[DFT-r2SCAN] CsFePaN3 in P21/m: absolute local spin moment on Fe including SOC = 2.21 μ_B
[r²SCAN+rVV10] KTlTcCl6 in P-31c: absolute local spin moment on Tc including SOC = 2.05 μ_B
[r²SCAN+rVV10] Cs2AmBr5 in Pnma: absolute local spin moment on Am including SOC = 5.62 μ_B, total spin moment (SOC included) = 5.85 μB per formula unit
[r²SCAN+U] CsSr2PuO5 in Immm: absolute local spin moment on Pu including SOC = 2.57 μ_B
[r²SCAN+rVV10] Li3Sc2PuTe6 in C2/m: absolute local spin moment on Pu including SOC = 4.75 μ_B
[r²SCAN+rVV10] Gd2SbI2 in P-3m1: absolute local spin moment on Gd including SOC = 7.08 μ_B
[r²SCAN+U+rVV10] SnV3Br8 in R-3m: absolute local spin moment on V including SOC = 2.62 μ_B
[DFT-r2SCAN] FeNi14Ir in Amm2: absolute local spin moment on Fe including SOC = 3.12 μ_B, absolute local spin moment on Ir including SOC = 0.63 μ_B, total spin moment (SOC included) = 14.14 μB per formula unit